DFT results

With PET-MAD-S 1.6 (machine-learned potential), we obtain for Li$_8$Te$_3$O (Pm$\bar{3}$m) (remark: doubtful: the cell and its end members may not have kept one structure) an energy of mixing from Li2O and Li2Te in the Fm-3m structure of 184.6 meV/atom.